First-principles data

compound	symmetry	theory	remark	result
triclinic Tl2H2TeSe	P-1	SevenNet-l3i5+D3(BJ) (machine-learned potential)	-	unit cell volume (Z = 2) 324.8 Å³
rhombohedral RbYbSe2	R-3m	GGA-PBEsol	doubtful: two programs disagree under PBEsol	unit cell volume (hexagonal axes, Z = 3) 355.5 Å³
A15 Ta3Sn	-	GGA-PBEsol	-	unit cell volume 145.7 Å³; number of formula units Z 2
Mn2VO5	C2/c	r²SCAN	-	unit cell volume (Z = 4) 389.4 Å³
Li8GeO6	P63cm	PET-OMat-S (machine-learned potential)	-	unit cell volume 286.6 Å³; number of formula units Z 2; volume per atom 9.553 Å³
hexagonal AgAu2Sc6Ga3O15	P-6m2	r²SCAN	-	unit cell volume (27 atoms) 332.1 Å³
triclinic Cu3AgCd2Ge2Se4Te4	P1	PET-MAD-S 1.6+D3(BJ) (machine-learned potential)	-	unit cell volume (Z = 1) 417.1 Å³
cubic GeC2N4	Pn-3m	r²SCAN	-	unit cell volume 322.4 Å³; number of atoms in the cell 14
cubic CuHg3	Pm-3m	MACE-MPA-0 (machine-learned potential)	-	unit cell volume (Z = 1) 82.91 Å³
rhombohedral Mg2ZrSiO6	R3	rigid-ion Morse (force field)	-	unit cell volume (hexagonal axes) 315.8 Å³; number of formula units Z 3
triclinic C14H14N12O6Zn	P-1	r2SCAN+rVV10	-	unit cell volume (47 atoms) 447.9 Å³
monoclinic niobium oxydibromide (NbOBr2)	C2	r2SCAN+rVV10	-	unit cell volume (Z = 4) 365.3 Å³; volume per atom 22.83 Å³
Ni3SnSe4	Amm2	GGA-PBEsol	doubtful: it relaxed to a cell whose proportions differ from the given one's by over 8%	unit cell volume (Z = 2) 322.8 Å³
rhombohedral Hf12C8Sb9	R-3m	r²SCAN	-	unit cell volume (hexagonal axes) 1695 Å³; number of formula units Z 3
tetragonal lutetium(III) phosphate (LuPO4)	P4/nbm	AM05	-	unit cell volume (12 atoms) 125.0 Å³
δ-Ni5Ga3	-	HSE12s	-	unit cell volume (Z = 2) 183.4 Å³; volume per atom 11.46 Å³
monoclinic aluminium monotelluride (AlTe)	C2/m	r2SCAN+rVV10	-	unit cell volume (8 atoms) 269.3 Å³
triclinic K3Mo4O13F·3H2O	P-1	r²SCAN	-	unit cell volume 784.2 Å³; number of formula units Z 2; volume per atom 13.07 Å³
orthorhombic Zr3SnO8	Cmm2	r²SCAN	-	unit cell volume 273.6 Å³; number of atoms in the cell 24
CuTe2S	Cm	r²SCAN	-	unit cell volume 196.7 Å³; number of atoms in the cell 8
Mg6ZnO7	R-3m	GGA-PBE	-	unit cell volume (hexagonal axes) 406.0 Å³; number of atoms in the cell 42
orthorhombic Hf2WTiO8	C222	optPBE-vdW	-	unit cell volume (Z = 2) 320.0 Å³; volume per atom 13.33 Å³
orthorhombic LaMnSi2	Cmcm	SevenNet-l3i5 (machine-learned potential)	-	unit cell volume (Z = 4) 297.1 Å³
Na2AgF3	P-3m1	LDA	-	unit cell volume 72.21 Å³; number of atoms in the cell 6
rhombohedral calcium zirconium trioxide (CaZrO3)	R-3c	r2SCAN+D3(BJ)	-	unit cell volume (hexagonal axes) 391.2 Å³; number of formula units Z 6
monoclinic ZnBr3	C2	r²SCAN	-	unit cell volume (16 atoms) 522.2 Å³
Cu2Sn	P63/mmc	r²SCAN	-	unit cell volume (6 atoms) 93.84 Å³; volume per atom 15.64 Å³
Mg3Cd2Se5	I-4m2	GGA-PBEsol	-	unit cell volume (20 atoms) 538.6 Å³; volume per atom 26.93 Å³
trigonal Na2Li3Hg2Bi5	P3m1	r2SCAN+rVV10	-	unit cell volume 307.4 Å³; number of atoms in the cell 12
KBaAs	F-43m	SOGGA	-	unit cell volume 454.7 Å³; number of atoms in the cell 12
monoclinic Sb4Se3Te3	C2/m	GGA-PBEsol	-	unit cell volume 578.4 Å³; number of formula units Z 2
hexagonal VNi3Sb4	P63/mmc	r²SCAN	-	unit cell volume (16 atoms) 289.0 Å³; volume per atom 18.06 Å³